formula, space group, functional, result
AgInSnS4, Imma, r2SCAN, tin electric field gradient (Vzz) -4.27 ×10²¹ V/m²; EFG asymmetry parameter η at the Sn site 0.57
tetragonal SrAg2Zn2, "I4/mmm, tetragonal", r2SCAN, strontium electric field gradient (Vzz) 2.37 ×10²¹ V/m²; EFG asymmetry parameter η at the Sr site 0.00; Sr quadrupolar coupling magnitude 17.5 MHz; highest Sr NQR frequency 2.91 MHz; silver electric field gradient (Vzz) -3.39 ×10²¹ V/m²; EFG asymmetry parameter η at the Ag site 0.00
orthorhombic Zr3MnN, "Cmcm, orthorhombic", r2SCAN, manganese electric field gradient (Vzz) 3.72 ×10²¹ V/m²; EFG asymmetry parameter η at the Mn site 0.43; Mn quadrupolar coupling magnitude 29.7 MHz; highest Mn NQR frequency 8.61 MHz; nitrogen electric field gradient (Vzz) -0.38 ×10²¹ V/m²; EFG asymmetry parameter η at the N site 0.60
Pt2CuSi4, R-3m, r2SCAN, copper electric field gradient (Vzz) -5.50 ×10²¹ V/m²; EFG asymmetry parameter η at the Cu site 0.00; Cu quadrupolar coupling magnitude 29.2 MHz; highest Cu NQR frequency 14.6 MHz